Calculated properties

compound  space group  method  result  experiment
cubic Sc4Rh7Ge6  Im-3m  r2SCAN  density 8.28 g/cm³; energy above competing phases -62 meV/atom; cohesive energy 5.54 eV/atom; states at Fermi level 0.44 per eV per atom  density = 8.269 g/cm³ (U4Re7Si6 type, 293 K)
W3Re3Si2B  P-62m  r2SCAN  magnetic moment 0.00 μB per atom  -
tetragonal PtBe  P4/mmm  phonons alone in r2SCAN, at 300 K  mean free path of electrons at 300 K in r2SCAN 28.0 nm  -
Ru3SnB  Pm-3m  r2SCAN  volume 13.8 Å³ per atom  -